Simulation summary

At the rev-vdW-DF2 level, SbBN2 in P-6m2 shows a cell volume of 177.7 Å³ and a number of formula units Z of 3.
At the r2SCAN+rVV10 level, Cs2Ag2Se3 in C2/c shows a cell volume of 871.6 Å³ and a number of formula units Z of 4.